Computed values

DFT (r2SCAN) gives Sc3Zr5 in Cmmm an energy above the hull (EAH) of 75 meV atom⁻¹, a cohesion energy of 5.01 eV atom⁻¹, an electronic density of states at the Fermi level N(EF) of 1.47 per eV per atom, a bare Sommerfeld coefficient of 27.76 mJ/(mol K²) and a mass per unit volume of 5.19 g/cc.
r2SCAN+rVV10 gives Sr2FeIr in R3m an energy above the hull (EAH) of 67 meV atom⁻¹, a cohesion energy of 4.21 eV atom⁻¹, an electronic density of states at the Fermi level N(EF) of 0.56 per eV per atom, a bare Sommerfeld coefficient of 5.32 mJ/(mol K²), a mass per unit volume of 5.63 g/cc and a ΔEf with SOC of -0.093 eV atom⁻¹.